Eliashberg theory (on r2SCAN's linear response, with PBEsol's spin-orbit correction) gives Hf5N4 (R-3m, no. 166) a linear specific heat coefficient γ_el (r2SCAN, incl. any SOC correction) of 19.91 mJ/(mol K²), a superconducting transition temperature from anisotropic Eliashberg theory in r2SCAN, including any correction for spin-orbit coupling of 10.9 K, a total EPC strength of 0.97, a superconducting critical temperature T_c from the isotropic Eliashberg equations of 10.4 K, a spread of the SC gap Δ(k) over the FS (r2SCAN, incl. any SOC correction) of 33 % and a r2SCAN London penetration depth λ_L in the clean limit, including any SOC correction of 81 nm.
Eliashberg theory (on r2SCAN's linear response, with PBEsol's spin-orbit correction) gives La2PbSi2 (Cmmm) a linear specific heat coefficient γ_el (r2SCAN, incl. any SOC correction) of 9.13 mJ/(mol K²), a superconducting transition temperature from anisotropic Eliashberg theory in r2SCAN, including any correction for spin-orbit coupling of 0.9 K, a r2SCAN electron-phonon coupling constant λ including any spin-orbit correction of 0.52, a T_c (iso. Eliashberg, r2SCAN, incl. any SOC correction) of 0.9 K, a r2SCAN London penetration depth λ_L in the clean limit, including any SOC correction of 71 nm and a ξ_clean (r²SCAN, incl. spin-orbit coupling correction, if any) of 502 nm.
r2SCAN with the coupling to phonons gives Nb2ZrC3 (P-3m1, no. 164) a linear specific heat coefficient γ_el (r2SCAN, incl. any SOC correction) of 6.63 mJ/(mol K²).
Eliashberg theory (on r2SCAN's linear response, with PBEsol's spin-orbit correction) gives Sc3SbTe2 (P-3m1, no. 164) a linear specific heat coefficient γ_el (r2SCAN, incl. any SOC correction) of 13.46 mJ/(mol K²), a superconducting transition temperature from anisotropic Eliashberg theory in r2SCAN, including any correction for spin-orbit coupling of 1.2 K, a total EPC strength of 0.51, a superconducting critical temperature T_c from the isotropic Eliashberg equations of 1.0 K, a spread of the SC gap Δ(k) over the FS (r2SCAN, incl. any SOC correction) of 65 % and a r2SCAN London penetration depth λ_L in the clean limit, including any SOC correction of 56 nm.
r2SCAN with the coupling to phonons predicts that In7Mg2 (C2/m, no. 12) (spin-orbit: if heavy) has a linear specific heat coefficient γ_el (r2SCAN, incl. any SOC correction) of 14.55 mJ/(mol K²).
r2SCAN with the coupling to phonons predicts that In2Nb2N (P6_3/mmc, no. 194) (spin-orbit: if heavy) has a linear specific heat coefficient γ_el (r2SCAN, incl. any SOC correction) of 12.50 mJ/(mol K²).
r2SCAN with the coupling to phonons predicts that Zn5Dy4Ca (P4/mmm, no. 123) has a linear specific heat coefficient γ_el (r2SCAN, incl. any SOC correction) of 31.82 mJ/(mol K²).
r2SCAN with the coupling to phonons gives NbTiC2 (R-3m, no. 166) (spin-orbit: if heavy) a linear specific heat coefficient γ_el (r2SCAN, incl. any SOC correction) of 4.49 mJ/(mol K²).